DFT results

compound  symmetry  method  energy of the lowest bright exciton [eV]
SrB₂PtO₆  R-3, rhombohedral  HSE06+BSE  3.674